Simulation summary

amorphous Ge24Sb19Se44S13 by r2SCAN+rVV10 (remark: a learned potential made the glass; this method failed its lab check; its conductivities tend to be low) => κAF at 100 K 0.140 W m⁻¹ K⁻¹, κAF at 150 K 0.149 W m⁻¹ K⁻¹, κAF at 200 K 0.153 W m⁻¹ K⁻¹, κAF at 250 K 0.155 W m⁻¹ K⁻¹, κAF at 400 K 0.158 W m⁻¹ K⁻¹, κAF at 500 K 0.158 W m⁻¹ K⁻¹
Hf₀.₆₆Ba₀.₁₈Al₀.₁₆O₁.₇₄ glass by r2SCAN+rVV10 (remark: a learned potential made the glass; this method failed its lab check; its conductivities tend to be low) => κAF at 100 K 0.343 W m⁻¹ K⁻¹, κAF at 150 K 0.465 W m⁻¹ K⁻¹, κAF at 200 K 0.558 W m⁻¹ K⁻¹, κAF at 250 K 0.626 W m⁻¹ K⁻¹, κAF at 400 K 0.738 W m⁻¹ K⁻¹, κAF at 500 K 0.773 W m⁻¹ K⁻¹
aluminum yttrium oxynitride glass (Al₀.₅₃Y₀.₄₇O₀.₈₃N₀.₄₄₇) by r2SCAN+rVV10 (remark: a learned potential made the glass; this method failed its lab check; its conductivities tend to be low) => κAF at 600 K 1.09 W m⁻¹ K⁻¹
Al₀.₇₅La₀.₁₈Hf₀.₀₇O₁.₅₄ glass by r2SCAN+rVV10 (remark: a learned potential made the glass; this method failed its lab check; its conductivities tend to be low) => κAF at 100 K 0.408 W m⁻¹ K⁻¹, κAF at 150 K 0.625 W m⁻¹ K⁻¹, κAF at 200 K 0.795 W m⁻¹ K⁻¹, κAF at 250 K 0.922 W m⁻¹ K⁻¹, κAF at 400 K 1.14 W m⁻¹ K⁻¹, κAF at 500 K 1.21 W m⁻¹ K⁻¹
Sb₀.₃₆Se₀.₃₆As₀.₂₈ glass by r2SCAN+rVV10 (remark: a learned potential made the glass; this method failed its lab check; its conductivities tend to be low) => κAF at 100 K 0.151 W m⁻¹ K⁻¹, κAF at 150 K 0.160 W m⁻¹ K⁻¹, κAF at 200 K 0.164 W m⁻¹ K⁻¹, κAF at 250 K 0.166 W m⁻¹ K⁻¹, κAF at 400 K 0.168 W m⁻¹ K⁻¹, κAF at 500 K 0.168 W m⁻¹ K⁻¹
amorphous Si83Zr12La5 oxide by r2SCAN+rVV10 (remark: a learned potential made the glass; this method failed its lab check; its conductivities tend to be low) => κAF at 600 K 0.948 W m⁻¹ K⁻¹
Ta₀.₅₂Ba₀.₁₉Ti₀.₁₇W₀.₁₂O₂.₁₉ glass by r2SCAN+rVV10 (remark: a learned potential made the glass; this method failed its lab check; its conductivities tend to be low) => κAF at 100 K 0.310 W m⁻¹ K⁻¹, κAF at 150 K 0.408 W m⁻¹ K⁻¹, κAF at 200 K 0.480 W m⁻¹ K⁻¹, κAF at 250 K 0.534 W m⁻¹ K⁻¹, κAF at 400 K 0.627 W m⁻¹ K⁻¹, κAF at 500 K 0.658 W m⁻¹ K⁻¹
amorphous Zr47Al29Ta24 oxide by r2SCAN+rVV10 (remark: a learned potential made the glass; this method failed its lab check; its conductivities tend to be low) => κAF at 600 K 1.11 W m⁻¹ K⁻¹